Simulation summary

Task: estimate the r2SCAN+rVV10 shifted to the HSE06 gap result for Pa₂BaS₆ (space group P-31m).
Answer: refractive index at 589 nm (across c) 2.66 and refractive index at 589 nm (along c) 2.39

Q: What does r2SCAN+rVV10 shifted to the HSE06 gap give for C₁₀H₁₈F₆N₄Si (space group P2₁/c)?
A: The refractive index at 589 nm (at 7° from c) is 1.47, the refractive index at 589 nm (along b) is 1.66 and the refractive index at 589 nm (nearly perpendicular to the bc plane) is 1.68.

Q: What does r2SCAN shifted to the HSE06 gap give for Cd₂CaTeO₆ (space group P2₁/c)?
A: The refractive index at 589 nm (perpendicular to the ab plane) is 1.97, the refractive index at 589 nm (along a) is 1.99 and the refractive index at 589 nm (along b) is 1.99.

Q: What does r2SCAN+rVV10 shifted to the HSE06 gap give for SnAgNaBr₆ (space group P312)?
A: The refractive index at 589 nm (across c) is 2.08 and the refractive index at 589 nm (along c) is 2.03.

Task: estimate the r2SCAN shifted to the HSE06 gap result for CoLi₅H₈ (space group Cmmm).
Answer: refractive index at 589 nm (along a) 1.85, refractive index at 589 nm (along b) 1.83 and refractive index at 589 nm (along c) 1.85

Task: estimate the r2SCAN+rVV10 shifted to the HSE06 gap result for PaHg₂Tl₂I₆ (space group C2/m).
Answer: refractive index at 589 nm (nearly perpendicular to the bc plane) 2.17, refractive index at 589 nm (at 5° from c) 2.24 and refractive index at 589 nm (along b) 2.31

Task: estimate the r2SCAN+U shifted to the HSE06 gap result for IrFeAcO₆ (space group P312).
Answer: refractive index at 589 nm (across c) 2.96 and refractive index at 589 nm (along c) 3.21

Q: What does r2SCAN+rVV10 shifted to the HSE06 gap give for C₁₅H₁₀F₂O (space group P-1)?
A: The refractive index at 589 nm (at 20° from b) is 1.53, the refractive index at 589 nm (at 32° from a) is 1.99 and the refractive index at 589 nm (at 24° from c) is 2.37.